Q: What does r²SCAN give for monoclinic AgSeO4 (C2/c)?
A: The energy above the convex hull is 19 meV atom⁻¹, the E_coh is 3.27 eV per atom and the crystallographic density Dx is 4.48 g/cc.

Task: estimate the GW (G₀W₀@r2SCAN) result for tetragonal AlIn2N3 (I-4m2) (+1.5% biaxial (001) strain at constant perpendicular cell length).
Answer: computed energy gap 1.28 eV

Task: estimate the r2SCAN+rVV10 result for hexagonal Hf2AgSe4 (P6_3/mmc).
Answer: E_form -1.18 eV per atom

Q: What does r²SCAN give for orthorhombic Cu2Lu2O5 (Pna2_1)?
A: The net magnetic moment μ is 0.00 μB per atom.

Task: estimate the PBEsol with spin–orbit coupling result for A15 SnTa3.
Answer: ħω_max 25 meV

Task: estimate the the study of adsorption in HSE06+D4 (starting from r2SCAN's structures) result for the (111) face of cubic IrNiSi (F-43m).
Answer: hydrogen adsorption energy E_ads at the HSE06-D4 level -0.66 eV, CO adsorption energy (HSE06+D4) -2.04 eV and difference in adsorption energies (H minus CO) at the HSE06-D4 level 1.38 eV

Q: What does r2SCAN+U give for tetragonal Ti2CrO6 (I4_1md) (remark: the magnetic order is undecided)?
A: The maximum atomic magnetic moment μ_max is 1.95 μB, the Js is 0.25 T and the unsigned degree of spin polarisation at EF is 100 %.

Task: estimate the r2SCAN with spin–orbit coupling result for monoclinic BaBiO3 (C2/m) (remark: The undoped crystal's own electrons and holes change the coefficient by 10 μV/K or more up to 10¹⁸ per cm³ at 300 K, up to 10²⁰ at 600 K and up to 10²⁰ at 900 K, and the second set's often at heavier doping and lower temperature too. Those values, of which some even have their sign reversed, hang on the gap, and on giving electrons and holes the same relaxation time. r2SCAN usually makes a gap too narrow. HSE06 gives these bands a gap of 0.59 eV).
Answer: undoped Seebeck coefficient along the best-conducting direction at room temperature -135 μV/K, undoped Seebeck coefficient along the best-conducting direction at 600 K -72 μV/K, undoped Seebeck coefficient along the best-conducting direction at 900 K -62 μV/K, intrinsic thermopower along the second most conductive direction at room temperature 55 μV/K, intrinsic thermopower along the second most conductive direction at 600 K 21 μV/K and intrinsic thermopower along the second most conductive direction at 900 K -8 μV/K

Task: estimate the r2SCAN+rVV10 result for orthorhombic GaGeBr (Cmcm).
Answer: m*h,a 0.057 m_e, hole effective mass along the c axis 2.2 m_e and effective hole mass parallel to b 2.6 m_e

Q: What does SevenNet-l3i5 (machine-learned potential) give for rhombohedral RhNaF6 (R-3)?
A: The E_form is -1.83 eV per atom.

Task: estimate the a dielectric-dependent hybrid with spin–orbit coupling result for the Ca0.5Pb0.5Hf0.5Ti0.5O3/BaZrxTi1−xO3 (x = 0.25) interface on Ca0.5Pb0.5Hf0.5Ti0.5O3(001) (remark: this method failed a lab check: barrier for electrons).
Answer: Ec(second layer) - Ec(first layer) -0.836 eV

Q: What does r²SCAN give for cubic RhRuTiHf (F-43m)?
A: The unscreened free-electron (Drude) plasma energy is 4.65 eV, the lowest plasmon excitation energy is 12.55 eV, the solar absorptance at zero transmittance is 44 %, the daylight transmission at 10 nm thickness is 29 % and the average imaginary part of the interband relative permittivity (800–2500 nm) is 29.

Task: estimate the r²SCAN result for hexagonal Ni12Sc2P7 (P-6).
Answer: average partial charge on scandium by Bader partitioning 1.62 e, average partial charge on nickel by Bader partitioning 0.10 e and average partial charge on phosphorus by Bader partitioning -0.64 e

Task: estimate the r²SCAN result for the (011) face of orthorhombic Pd13Fe3 (Amm2).
Answer: surface energy per unit area 1.72 J/m²

Q: What does r2SCAN+rVV10 give for tetragonal Bi2AgBa7O2 (I4/mmm)?
A: The orbital-resolved DOS at EF for Ba 5d (eV⁻¹ per Ba atom) is 0.23, the orbital-resolved DOS at EF for Ag 4d (eV⁻¹ per Ag atom) is 0.018, the orbital-resolved DOS at EF for Bi 6s (eV⁻¹ per Bi atom) is 0.001, the orbital-resolved DOS at EF for Bi 6p (eV⁻¹ per Bi atom) is 0.022 and the orbital-resolved DOS at EF for O 2p (eV⁻¹ per O atom) is 0.003.

Task: estimate the r²SCAN result for the Mössbauer hyperfine parameters of 155Gd in triclinic Gd2ZnS2O14Te2 (P-1).
Answer: isomer shift δ at the Gd site referred to a source embedded in SmPd3 0.59 mm/s, Gd quadrupole coupling constant -2.16 mm/s, Gd-site Vzz -4.91 ×10²¹ V/m² and quadrupole asymmetry parameter for gadolinium 0.73